| Compound | Space group | Theory | Bulk modulus [GPa] |
|---|---|---|---|
| Mg4Zr4NiPd7 | Cm | SevenNet-0 (machine-learned potential) | 118 |
| Co-Ni-Ir compound Co5Ni4Ir | P1, #1 | r2SCAN | 231 |